Calculated properties

Formula & Space group & Case & Method & Heat of formation [eV per atom] \\
\hline
Mg5 Rh6 Te1 & Cmmm, orthorhombic & - & r²SCAN & -0.6 \\
Hf1 Rb2 S4 & Pbca, orthorhombic & - & r2SCAN+rVV10 & -1.5 \\
PtCu & Pm-3m & - & GGA-PBEsol & -0.1 \\
B0.969Ga0.031P & F-43m & random alloy & r²SCAN & -0.5 \\
In3 P1 Se1 Te3 Zn1 & P1, triclinic & - & HSE06 & -0.5 \\
magnesium manganese silicate olivine & - & - & r2SCAN+U & -2.9 \\
Cs3AgCd2F9 & P-3m1 & - & r²SCAN & -2.5 \\
As1 Ba2 Sb1 Sn1 & P2$_1$/m, monoclinic & - & r2SCAN+rVV10 & -1.0 \\